Compound  Symmetry  System  Theory  Surface ionization potential (IP) [eV]
(101)-oriented scheelite-type bismuth arsenate surface  -  -  DFT (r2SCAN)  6.61
(010)-oriented LaGaOSe2 surface  Pca2_1, #29  Se termination above Ga, from the bulk band edges  hybrid DFT (HSE06)  7.29
AuAsTe  P21/c  (110) surface, 8.4 Å film  DFT (r2SCAN)  4.92
(103)-oriented SrSn4Te5 surface  Immm, #71  half a layer of SrTe termination above SnTe, from the bulk band edges  hybrid DFT (HSE06)  4.08